{"formula": "NiMnN2", "sg": "I-42d", "xc": "r2SCAN", "unit cell volume [Å³]": 163.8, "number of formula units Z": 4}
{"formula": "TiTaC", "sg": "I4₁md", "xc": "HSE06", "unit cell volume [Å³]": 319.3, "number of formula units Z": 8}
{"formula": "karrooite (MgTi₂O₅)", "sg": "Cmcm", "xc": "PBE", "unit cell volume [Å³]": 372.5, "number of formula units Z": 4}
{"formula": "Pd2InGa", "sg": "Cmmm", "xc": "SevenNet-0 (machine-learned potential)", "unit cell volume [Å³]": 132.6, "number of formula units Z": 2}
{"formula": "Sn₄P₃S", "sg": "Pm3̄m", "xc": "PBEsol", "cell volume V [Å³]": 171.6, "number of atoms in the cell": 8, "volume per atom [Å³]": 21.45}
{"formula": "TiNi2Al", "sg": "Fm-3m", "xc": "r2SCAN", "cell volume [Å³]": 199.9, "number of atoms in the cell": 16}
{"formula": "BaSrTiF6", "sg": "Pbcn", "xc": "r²SCAN+U", "cell volume V [Å³]": 596.5, "number of atoms in the cell": 36, "volume per atom [Å³]": 16.57}
{"formula": "K₅AuO₂Se", "sg": "P4/mmm", "xc": "PBEsol", "unit cell volume [Å³]": 250.6, "number of formula units Z": 1, "volume per atom [Å³]": 27.84}